{"formula": "tetragonal In2AlSb3", "sg": "I-4m2", "case": "tin on the indium site", "xc": "r2SCAN+rVV10 with HSE06 band edges", "ε(+1/0) − E_v [eV]": 0.93, "donor ionization energy (+1/0) [eV]": 0.00}